First-principles data

At the r²SCAN level, WOs2Be (space group Fm-3m) shows a volume of the unit cell of 215.7 Å³ and a number of atoms in the cell of 16.

At the r²SCAN level, AuNiS2 (space group P63/mmc) shows a conventional cell volume of 138.4 Å³, a number of atoms in the cell of 8 and a volume per atom of 17.29 Å³.

At the LDA level, BaPb₂Sn₃O₉ (space group No. 123) shows a unit-cell volume of 201.2 Å³ and a number of atoms in the cell of 15.

At the r2SCAN+rVV10 level, Ru₄NiPdAl₄ (space group No. 38) shows a conventional cell volume (20 atoms) of 263.4 Å³.

According to r2SCAN-L, Mo₂B₃ (space group No. 44) has a conventional cell volume (10 atoms) of 97.57 Å³.

According to r²SCAN, In2W3O12 (space group Pbcn) has a unit cell volume (68 atoms) of 1276 Å³.

According to r2SCAN+D3(BJ), MgAl₂GeO₆ (space group No. 164) has a unit-cell volume of 103.6 Å³ and a number of atoms in the cell of 10.

According to SCAN, sphalerite-type CdSe has a volume of the conventional unit cell of 228.6 Å³, a number of formula units Z of 4 and a volume per atom of 28.57 Å³.